Computed values

Crystal	Space group	Theory	Remark	Result
nickel platinum oxide Ni5PtO8	P4332	DFT-r2SCAN	-	max. atomic moment 1.69 μB; μ0M 0.00 T; energy gain of the FM state over the most stable alternative spin configuration -205.7 meV per magnetic atom
molybdenum rhodium boride Mo4RhB4	P-4m2	DFT-r2SCAN	the magnetic order is undecided	max. atomic moment 0.62 μB; μ0M 0.12 T; unsigned degree of spin polarisation at EF 7 %; energy gain of the FM state over the most stable alternative spin configuration 1 meV per magnetic atom
niobium molybdenum oxide NbMo3O11	R3m	DFT-r2SCAN	the magnetic order is undecided	max. atomic moment 0.37 μB; μ0M 0.05 T; unsigned degree of spin polarisation at EF 87 %; energy gain of the FM state over the most stable alternative spin configuration 0.0 meV per magnetic atom
copper nickel chloride Cu2NiCl6	C2/m	r²SCAN+U	-	max. atomic moment 1.67 μB; μ0M 0.00 T; energy gain of the FM state over the most stable alternative spin configuration -2 meV per magnetic atom